cubic MgRhCuSn [F$\bar{4}$3m] / r²SCAN / formation energy -0.3 eV per atom
monoclinic Ca$_{3}$GdTi$_{4}$O$_{12}$ [Pm] / HSE / sizes of the largest moments within atomic spheres (Gd) 6.87 μB / sizes of the largest moments within atomic spheres (Ti) 0.19 μB
RuCu3Al8 [C222], neutral Ru-on-Cu antisite (site 1 of 3), 36-atom cell, from the pure elements / GGA-PBEsol / formation energy 0.1 eV
orthorhombic WMoRu$_{4}$Ag$_{2}$ [Amm2] / PET-OMAD-S (machine-learned potential) / lowest optical phonon at the zone centre (negative if imaginary) 54.22 cm⁻¹